Computed values

r2SCAN gives La<sub>3</sub>Zn<sub>2</sub>In<sub>2</sub> intermetallic (space group C2/m, monoclinic) a unit cell volume of 399.0 Å³ and a number of atoms in the cell of 14. LDA predicts that AgAlGe (space group F-43m) has a volume of the unit cell (12 atoms) of 223.9 Å³. BLYP gives Ag5SbS4 (space group Cmc21) (remark: it relaxed far from the starting structure) a conventional cell volume (40 atoms) of 1056 Å³ and a volume per atom of 26.40 Å³. r2SCAN+rVV10 predicts that V<sub>2</sub>O<sub>5</sub>H<sub>2</sub> (space group C2/m, monoclinic) has a unit cell volume of 168.8 Å³ and a number of formula units Z of 2. r2SCAN+rVV10 gives PtSi<sub>2</sub>As<sub>2</sub> (space group P2<sub>1</sub>, monoclinic) a unit cell volume of 181.1 Å³ and a number of formula units Z of 2. r2SCAN+rVV10 predicts that Ca<sub>2</sub>STe (space group P4/mmm, tetragonal) has a unit cell volume of 111.2 Å³ and a number of formula units Z of 1. r2SCAN predicts that thallium zirconium fluoride (Tl<sub>2</sub>ZrF<sub>6</sub>) (space group P-3m1, trigonal) has a unit cell volume of 155.9 Å³, a number of formula units Z of 1 and a volume per atom of 17.32 Å³. r2SCAN gives barium palladium fluoride (BaPdF<sub>4</sub>) (space group I4/mcm, tetragonal) a unit cell volume of 415.7 Å³ and a number of formula units Z of 4. PBEsol gives copper indium diselenide (CuInSe<sub>2</sub>) (space group R-3m, rhombohedral) a conventional cell volume (hexagonal axes) of 235.5 Å³ and a number of atoms in the cell of 12. LDA predicts that Co<sub>2</sub>V<sub>2</sub>SiGe (space group P-4m2, tetragonal) has a unit-cell volume of 77.15 Å³ and a number of atoms in the cell of 6. r2SCAN+rVV10 predicts that calcium indate (CaIn<sub>2</sub>O<sub>4</sub>) (space group R-3m, rhombohedral) has a cell volume V (hexagonal axes) of 309.8 Å³ and a number of atoms in the cell of 21. r2SCAN gives titanium molybdenum carbide (TiMoC) (space group P31m, trigonal) a unit-cell volume (9 atoms) of 112.6 Å³. PBEsol predicts that Au<sub>5</sub>Cu<sub>3</sub>Sn<sub>8</sub> intermetallic (space group P2/m, monoclinic) has a volume of the conventional unit cell of 334.2 Å³ and a number of formula units Z of 1. LDA gives ordered MgS<sub>0.5</sub>Se<sub>0.5</sub> (space group P3m1, trigonal) a cell volume V (4 atoms) of 96.27 Å³. MACE-MPA-0 (machine-learned potential) predicts that Ru2TiMoSi4 (space group Pm) has a unit cell volume of 108.5 Å³, a number of formula units Z of 1 and a volume per atom of 13.56 Å³. PET-OMat-S (machine-learned potential) gives NiIrCo<sub>2</sub> intermetallic (space group F222, orthorhombic) a unit cell volume (16 atoms) of 190.1 Å³ and a volume per atom of 11.88 Å³.